Simulation summary

PtAlTaO$_6$ (space group P4$_2$nm, no. 102) / r²SCAN / m$_e$* (DOS): 0.59 m_e / effective DOS N$_c$ (T = 300 K): 1.1e+19 cm⁻³ / ΔE to next CB: 0.64 eV / hole effective mass m$_h$*: 2.9 m_e / hole DOS effective mass: 6.8 m_e / 300 K effective density of valence-band states N$_V$: 4.5e+20 cm⁻³
TaRuFeIn (space group F-43m) / RPA@r2SCAN / formation energy per atom: -0.2 eV per atom
SrCaMg$_2$Bi$_4$ (space group I4mm, no. 107) / r2SCAN+rVV10 / Ca quadrupolar coupling constant C$_Q$ (absolute value): 0.228 MHz / highest nuclear quadrupole resonance frequency of calcium: 0.049 MHz / V$_{zz}$ at the Mg nucleus: 0.09 ×10²¹ V/m² / Mg quadrupolar asymmetry parameter η$_Q$: 0.93 / Mg quadrupolar coupling constant C$_Q$ (absolute value): 0.412 MHz / highest nuclear quadrupole resonance frequency of magnesium: 0.110 MHz
HgSiTe (space group Pmmn, no. 59), using the HgSiSe cell parameters / GGA-PBEsol / DOS near E$_F$ (about ±0.2 eV): 0.393 states/eV per atom